{"compound": "InS", "space_group": "I4/mmm", "system": "holes", "method": "HSE06+SOC", "max. power factor/τ (Seebeck magnitude ≥ 100 μV/K, T = 600 K) [×10¹⁰ W/(m K² s)]": 27}
{"compound": "huntite-type B4Ga3O12Y", "system": "electrons", "method": "HSE06+SOC", "max. power factor/τ (Seebeck magnitude ≥ 100 μV/K, T = 300 K) [×10¹⁰ W/(m K² s)]": 5.6}
{"compound": "tetragonal Ga2SnTe", "space_group": "No. 122", "system": "electrons", "method": "r2SCAN+SOC", "remark": "The undoped crystal's own electrons and holes change the coefficient by 10 μV/K or more up to 10¹⁸ per cm³ at 600 K and up to 10¹⁹ at 900 K, and the second set's often at heavier doping and lower temperature too. Those values hang on the gap, and on giving electrons and holes the same relaxation time. r2SCAN usually makes a gap too narrow. HSE06 gives these bands a gap of 0.56 eV", "maximum PF/τ at 300 K [×10¹⁰ W/(m K² s)]": 14, "maximum PF/τ at 600 K [×10¹⁰ W/(m K² s)]": 42, "maximum PF/τ at 900 K [×10¹⁰ W/(m K² s)]": 74}
{"compound": "tetragonal AlCuGeTe4", "space_group": "No. 82", "system": "electrons", "method": "r2SCAN+SOC", "remark": "The undoped crystal's own electrons and holes change the coefficient by 10 μV/K or more up to 10¹⁸ per cm³ at 300 K, up to 10¹⁹ at 600 K and up to 10²⁰ at 900 K, and the second set's often at heavier doping and lower temperature too. Those values, of which some even have their sign reversed, hang on the gap, and on giving electrons and holes the same relaxation time. r2SCAN usually makes a gap too narrow. HSE06 gives these bands a gap of 0.56 eV", "maximum PF/τ at 300 K [×10¹⁰ W/(m K² s)]": 4.4, "maximum PF/τ at 600 K [×10¹⁰ W/(m K² s)]": 15, "maximum PF/τ at 900 K [×10¹⁰ W/(m K² s)]": 26}
{"compound": "rhombohedral MgO6Sc2Sn", "space_group": "No. 146", "system": "electrons", "method": "r2SCAN+SOC", "maximum PF/τ at 300 K [×10¹⁰ W/(m K² s)]": 3.0, "maximum PF/τ at 600 K [×10¹⁰ W/(m K² s)]": 8.1, "maximum PF/τ at 900 K [×10¹⁰ W/(m K² s)]": 14}
{"compound": "C2H8NNaO6P2", "space_group": "P-1", "system": "holes", "method": "r2SCAN+SOC", "maximum PF/τ at 300 K [×10¹⁰ W/(m K² s)]": 6.8, "maximum PF/τ at 600 K [×10¹⁰ W/(m K² s)]": 10, "maximum PF/τ at 900 K [×10¹⁰ W/(m K² s)]": 10}
{"compound": "rhombohedral Bi2HfMgO6", "space_group": "No. 146", "system": "holes", "method": "r2SCAN+SOC", "maximum PF/τ at 300 K [×10¹⁰ W/(m K² s)]": 34, "maximum PF/τ at 600 K [×10¹⁰ W/(m K² s)]": 39, "maximum PF/τ at 900 K [×10¹⁰ W/(m K² s)]": 37}
{"compound": "orthorhombic As2CaMgSr", "space_group": "No. 36", "system": "electrons", "method": "r2SCAN+SOC", "maximum PF/τ at 300 K [×10¹⁰ W/(m K² s)]": 3.8, "maximum PF/τ at 600 K [×10¹⁰ W/(m K² s)]": 12, "maximum PF/τ at 900 K [×10¹⁰ W/(m K² s)]": 23}
{"compound": "monoclinic HgMoO4", "space_group": "No. 15", "system": "electrons", "method": "HSE06+SOC", "max. power factor/τ (Seebeck magnitude ≥ 100 μV/K, T = 300 K) [×10¹⁰ W/(m K² s)]": 26}
{"compound": "tetragonal AgAlTe4Zn2", "space_group": "No. 121", "system": "electrons", "method": "HSE06+SOC", "max. power factor/τ (Seebeck magnitude ≥ 100 μV/K, T = 300 K) [×10¹⁰ W/(m K² s)]": 1.4, "max. power factor/τ (Seebeck magnitude ≥ 100 μV/K, T = 600 K) [×10¹⁰ W/(m K² s)]": 5.9}
{"compound": "glaserite K3NaO8S2", "system": "electrons", "method": "r2SCAN+SOC", "maximum PF/τ at 300 K [×10¹⁰ W/(m K² s)]": 3.0, "maximum PF/τ at 600 K [×10¹⁰ W/(m K² s)]": 8.3, "maximum PF/τ at 900 K [×10¹⁰ W/(m K² s)]": 15}
{"compound": "monoclinic Ba2CaS4Sn", "space_group": "No. 10", "system": "electrons", "method": "r2SCAN+SOC", "maximum PF/τ at 300 K [×10¹⁰ W/(m K² s)]": 10, "maximum PF/τ at 600 K [×10¹⁰ W/(m K² s)]": 29, "maximum PF/τ at 900 K [×10¹⁰ W/(m K² s)]": 53}
{"compound": "RbH2PO2", "space_group": "Pnma", "system": "electrons", "method": "r2SCAN+SOC", "maximum PF/τ at 300 K [×10¹⁰ W/(m K² s)]": 12, "maximum PF/τ at 600 K [×10¹⁰ W/(m K² s)]": 28, "maximum PF/τ at 900 K [×10¹⁰ W/(m K² s)]": 46}
{"compound": "Pd2P2O7", "space_group": "C2/c", "system": "electrons", "method": "HSE06+SOC", "maximum PF/τ at 300 K [×10¹⁰ W/(m K² s)]": 10, "maximum PF/τ at 600 K [×10¹⁰ W/(m K² s)]": 22, "maximum PF/τ at 900 K [×10¹⁰ W/(m K² s)]": 28}
{"compound": "cubic O3W", "space_group": "No. 204", "system": "electrons", "method": "HSE06+SOC", "max. power factor/τ (Seebeck magnitude ≥ 100 μV/K, T = 300 K) [×10¹⁰ W/(m K² s)]": 12}
{"compound": "BaCdAsF", "space_group": "P4/nmm", "system": "electrons", "method": "HSE06+SOC", "max. power factor/τ (Seebeck magnitude ≥ 100 μV/K, T = 600 K) [×10¹⁰ W/(m K² s)]": 9.7, "max. power factor/τ (Seebeck magnitude ≥ 100 μV/K, T = 900 K) [×10¹⁰ W/(m K² s)]": 22}
{"compound": "hexagonal AgErGe", "space_group": "No. 189", "system": "holes", "method": "r2SCAN+SOC", "remark": "The undoped crystal's own electrons and holes change the coefficient by 10 μV/K or more up to 10²⁰ per cm³ at 300 K, up to 10²¹ at 600 K and up to 10²¹ at 900 K, and the second set's often at heavier doping and lower temperature too. Those values, of which some even have their sign reversed, hang on the overlap, and on giving electrons and holes the same relaxation time. r2SCAN can close a real gap. In the DFT code and without spin-orbit coupling, HSE06 gives these bands no gap", "maximum PF/τ at 300 K [×10¹⁰ W/(m K² s)]": 4.7, "maximum PF/τ at 600 K [×10¹⁰ W/(m K² s)]": 12, "maximum PF/τ at 900 K [×10¹⁰ W/(m K² s)]": 16}
{"compound": "orthorhombic Na2S5", "space_group": "No. 62", "system": "holes", "method": "HSE06+SOC", "maximum PF/τ at 300 K [×10¹⁰ W/(m K² s)]": 11, "maximum PF/τ at 600 K [×10¹⁰ W/(m K² s)]": 18, "maximum PF/τ at 900 K [×10¹⁰ W/(m K² s)]": 22}
{"compound": "rhombohedral SSb2Se2", "space_group": "No. 166", "system": "electrons", "method": "r2SCAN+SOC", "remark": "The undoped crystal's own electrons and holes change the coefficient by 10 μV/K or more up to 10¹⁸ per cm³ at 300 K, up to 10¹⁹ at 600 K and up to 10¹⁹ at 900 K, and the second set's often at heavier doping and lower temperature too. Those values, of which some even have their sign reversed, hang on the gap, and on giving electrons and holes the same relaxation time. r2SCAN usually makes a gap too narrow. HSE06 gives these bands a gap of 0.18 eV", "max. power factor/τ (Seebeck magnitude ≥ 100 μV/K, T = 300 K) [×10¹⁰ W/(m K² s)]": 1.3}
{"compound": "trigonal Ba2S3Sr", "space_group": "No. 164", "system": "electrons", "method": "r2SCAN+SOC", "maximum PF/τ at 300 K [×10¹⁰ W/(m K² s)]": 11, "maximum PF/τ at 600 K [×10¹⁰ W/(m K² s)]": 29, "maximum PF/τ at 900 K [×10¹⁰ W/(m K² s)]": 50}
{"compound": "Hf2O7Y2 pyrochlore", "system": "holes", "method": "HSE06+SOC", "maximum PF/τ at 300 K [×10¹⁰ W/(m K² s)]": 25, "maximum PF/τ at 600 K [×10¹⁰ W/(m K² s)]": 43, "maximum PF/τ at 900 K [×10¹⁰ W/(m K² s)]": 46}
{"compound": "tetragonal La2Se4Sr", "space_group": "No. 122", "system": "electrons", "method": "HSE06+SOC", "max. power factor/τ (Seebeck magnitude ≥ 100 μV/K, T = 300 K) [×10¹⁰ W/(m K² s)]": 4.6}
{"compound": "orthorhombic Ca2P2Zn", "space_group": "No. 36", "system": "electrons", "method": "HSE06+SOC", "max. power factor/τ (Seebeck magnitude ≥ 100 μV/K, T = 300 K) [×10¹⁰ W/(m K² s)]": 4.4, "max. power factor/τ (Seebeck magnitude ≥ 100 μV/K, T = 600 K) [×10¹⁰ W/(m K² s)]": 14}
{"compound": "cubic Hg4Ni", "space_group": "No. 229", "system": "holes", "method": "r2SCAN+SOC", "remark": "The undoped crystal's own electrons and holes change the coefficient by 10 μV/K or more up to 10²¹ per cm³ at 300 K, up to 10²¹ at 600 K and up to 10²¹ at 900 K, and the second set's often at heavier doping and lower temperature too. Those values hang on the overlap, and on giving electrons and holes the same relaxation time", "maximum PF/τ at 300 K [×10¹⁰ W/(m K² s)]": 0.081, "maximum PF/τ at 600 K [×10¹⁰ W/(m K² s)]": 0.42, "maximum PF/τ at 900 K [×10¹⁰ W/(m K² s)]": 0.64}